First-principles data

When CrI2 in Cmc21 is calculated with r²SCAN+rVV10, the volume of the conventional unit cell is 400.3 Å³ and the number of atoms in the cell is 12.
When Cr3Ga in Pm-3n is calculated with DFT-PBE, the cell volume V (8 atoms) is 96.78 Å³.
When GdIn3O6 in #54 is calculated with DFT (r2SCAN), the volume of the unit cell (80 atoms) is 1101 Å³ and the volume per atom is 13.76 Å³.
We ran hybrid DFT (HSE06) on BaSnS3 in #62 and found that its unit cell volume is 494.2 Å³ and its number of atoms in the cell is 20.
When Mg2GeSe4 in #121 is calculated with DFT-PBEsol, the unit cell volume is 378.8 Å³, the number of atoms in the cell is 14 and the volume per atom is 27.05 Å³.
We ran DFT (r2SCAN) on PrOs2 in Fd-3m and found that its volume of the conventional unit cell (24 atoms) is 456.2 Å³.
We ran DFT (r2SCAN) on BaRh3Pb2 in #191 and found that its volume of the conventional unit cell (6 atoms) is 133.4 Å³.
We ran optB88-vdW on beta-diantimony tetroxide and found that its unit-cell volume (24 atoms) is 318.7 Å³.
We ran SCAN+rVV10 on Cd2ZnSb2 in #156 and found that its volume of the conventional unit cell (5 atoms) is 124.3 Å³.
When beta-Sr2SiO4 in P21/c is calculated with DFT (r2SCAN), the conventional cell volume is 393.2 Å³, the number of formula units Z is 4 and the volume per atom is 14.04 Å³.
When LuScV2O8 in I-4m2 is calculated with DFT (r2SCAN), the volume of the unit cell (24 atoms) is 293.8 Å³.
We ran optB86b-vdW on Bi4Se2S in #166 and found that its unit cell volume (hexagonal axes) is 622.7 Å³ and its number of atoms in the cell is 21.
When MgZn3Se2Te2 in #5 is calculated with DFT-PBEsol, the conventional cell volume is 417.5 Å³ and the number of formula units Z is 2.
When AuAgGa4 in Pmn21 is calculated with PET-OMat-S (machine-learned potential), the unit cell volume is 225.9 Å³ and the number of formula units Z is 2.
When cubic BaNbO3 is calculated with rMS-RPBEl, the cell volume is 69.87 Å³ and the number of atoms in the cell is 5.
When Na3VO4 (sodium orthovanadate) in #161 is calculated with DFT (r2SCAN), the unit cell volume (hexagonal axes) is 666.2 Å³ and the number of atoms in the cell is 48.
We ran PET-MAD-S 1.6 (machine-learned potential) on Zn4Se3Te in Cm and found that its unit cell volume is 387.0 Å³, its number of formula units Z is 2 and its volume per atom is 24.19 Å³.
When ScB3C3 in P-62m is calculated with DFT (r2SCAN), the unit cell volume (Z = 1) is 71.89 Å³.
We ran rVV10 on C4H9PO4S in #7 and found that its cell volume (Z = 2) is 410.0 Å³.
When CsKPdI3Cl in #6 is calculated with hybrid DFT (HSE06), the conventional cell volume (Z = 1) is 308.4 Å³.
We ran MACE-MPA-0 (machine-learned potential) on YNbO4 (yttrium niobate) in #13 and found that its unit-cell volume is 152.8 Å³, its number of atoms in the cell is 12 and its volume per atom is 12.73 Å³.
When Zr4S5Se3 in #6 is calculated with HSE06+D3(BJ), the unit cell volume is 268.2 Å³ and the number of atoms in the cell is 12.
When KCd2InSe2S2 in Fmm2 is calculated with DFT (r2SCAN), the unit cell volume (32 atoms) is 922.1 Å³ and the volume per atom is 28.82 Å³.
We ran DFT (r2SCAN) on Ba3Cu2Sc2O5S2 in I4/mmm and found that its unit cell volume (Z = 2) is 466.5 Å³ and its volume per atom is 16.66 Å³.